compound	theory	remark	static permittivity of the film's bulk crystal along the normal	electronic permittivity of the film's bulk crystal along the normal
HfO2(011) (Pbca)/ML WSe2 stack	r²SCAN+rVV10	this method missed its lab check	19.6	4.79